DFT results

PbSnSe₂ [No. 166]; PET-OMAD-S (machine-learned potential); lowest optical phonon at the zone centre (negative if imaginary) 34.93 cm⁻¹; mean linear thermal expansion coefficient at 300 K 26.26 10⁻⁶/K; mean Grüneisen parameter at 300 K 2.451; heat capacity at constant pressure at 300 K 104.04 J/(mol K); entropy at 298.15 K 203.16 J/(mol K)